Computed values

We ran r2SCAN on Mg2Cu [P6222] and found that its unit-cell volume (18 atoms) is 319.5 Å³ and its volume per atom is 17.75 Å³. When PbLaO2F [P21/m] is calculated with PBEsol, the unit cell volume (10 atoms) is 194.3 Å³ and the volume per atom is 19.43 Å³. When SrMgPCl [P3m1] is calculated with r2SCAN, the volume of the unit cell (4 atoms) is 107.0 Å³. When Zr2Co2Al [Cmmm] is calculated with r2SCAN, the cell volume V (Z = 2) is 166.0 Å³ and the volume per atom is 16.60 Å³. We ran r2SCAN on Au₂ZnO₄ [I4₁/amd, No. 141] and found that its cell volume V (28 atoms) is 396.5 Å³. When GeSi₁₀C [P3m1, No. 156] is calculated with r2SCAN+SOC, the unit-cell volume is 224.8 Å³ and the number of atoms in the cell is 12. When CdLa₃O₄ [Pm3̄m, No. 221] is calculated with r2SCAN, the unit-cell volume is 134.5 Å³, the number of formula units Z is 1 and the volume per atom is 16.82 Å³. When AlAuAg [R3m, No. 160] is calculated with SevenNet-l3i5 (machine-learned potential), the cell volume V (hexagonal axes) is 155.6 Å³ and the number of formula units Z is 3. When Ti₂WNbC₄ [R3m, No. 160] is calculated with PET-OMAD-S (machine-learned potential), the cell volume V (hexagonal axes) is 246.0 Å³ and the number of formula units Z is 3. When WAgAsO₆ [P3̄1c, No. 163] is calculated with r2SCAN, the conventional cell volume is 226.8 Å³, the number of atoms in the cell is 18 and the volume per atom is 12.60 Å³. We ran r2SCAN+D3(BJ) on InS2 [C2/m] and found that its volume of the unit cell is 272.9 Å³ and its number of formula units Z is 4. When Hf3NbNi2 [Fmm2] is calculated with r2SCAN+rVV10, the unit cell volume is 405.4 Å³ and the number of atoms in the cell is 24.